Simulation summary

GGA-PBEsol run on B1 Co1 Mn1 (space group Pnma) finished: largest site-resolved magnetic moment = 1.92 μB, J_s = 0.00 T, abs(P(E_F)) = 0.00 %, min(E_non-FM) − E_FM = -78 meV per magnetic atom